DFT results

We ran HSE06 with spin–orbit coupling on Y2SnTe4 (C2/m, monoclinic) and found that its thermopower S (undoped, T = 600 K) is -228 μV/K and its thermopower S (undoped, T = 900 K) is -164 μV/K. We ran r2SCAN with spin–orbit coupling on TiS2 (R-3m, rhombohedral) (remark: The undoped crystal's own electrons and holes change the coefficient by 10 μV/K or more up to 10¹⁹ per cm³ at 300 K, up to 10²⁰ at 600 K and up to 10²⁰ at 900 K, and the second set's often at heavier doping and lower temperature too. Those values hang on the gap, and on giving electrons and holes the same relaxation time. r2SCAN usually makes a gap too narrow. HSE06 gives these bands a gap of 0.61 eV) and found that its thermopower S (undoped, T = 300 K) is 127 μV/K, its thermopower S (undoped, T = 600 K) is 84 μV/K and its thermopower S (undoped, T = 900 K) is 67 μV/K. When IrTaO4 (I4_1md, tetragonal) is calculated with r2SCAN with spin–orbit coupling (remark: The undoped crystal's own electrons and holes change the coefficient by 10 μV/K or more up to 10¹⁸ per cm³ at 900 K, and the second set's often at heavier doping and lower temperature too. Those values hang on the gap, and on giving electrons and holes the same relaxation time. r2SCAN usually makes a gap too narrow. HSE06 gives these bands a gap of 2.34 eV), the thermopower S (undoped, T = 900 K) is -93 μV/K. We ran r2SCAN with spin–orbit coupling on CuGeSiP3 (Cm, monoclinic) (remark: The undoped crystal's own electrons and holes change the coefficient by 10 μV/K or more up to 10²⁰ per cm³ at 300 K, up to 10²⁰ at 600 K and up to 10²⁰ at 900 K, and the second set's often at heavier doping and lower temperature too. Those values, of which some even have their sign reversed, hang on the overlap, and on giving electrons and holes the same relaxation time. r2SCAN can close a real gap. HSE06 gives these bands a gap of 0.37 eV) and found that its thermopower S (undoped, T = 300 K) is -13 μV/K, its thermopower S (undoped, T = 600 K) is -27 μV/K and its thermopower S (undoped, T = 900 K) is -40 μV/K.